DFT results

the Pd host with Ta solute at T = 600 K was studied in r2SCAN, where its free energy of segregation to grain boundaries equals -0.005 eV, its segregation energy at the deepest site equals -0.159 eV and its volume added per dissolved atom equals 1.225 Å³.
the Cu host with Te solute at T = 800 K was studied in r2SCAN, where its free energy of segregation to grain boundaries equals -0.929 eV, its segregation energy at the deepest site equals -1.244 eV and its volume added per dissolved atom equals 13.357 Å³.
C in Ag at 650 K was studied in r2SCAN, where its free energy of segregation to grain boundaries equals -0.191 eV, its segregation energy at the deepest site equals -0.491 eV and its volume added per dissolved atom equals 10.6 Å³.
Hg in Cu at 800 K was studied in r2SCAN, where its free energy of segregation to grain boundaries equals -0.498 eV, its segregation energy at the deepest site equals -0.887 eV and its volume added per dissolved atom equals 9.76 Å³.